r²SCAN gives RhPdAgSn (F-43m) a lightness (L*) of 75, a CIE 1976 a* coordinate of 1, a color parameter b* of 5 and a C*ab of 5.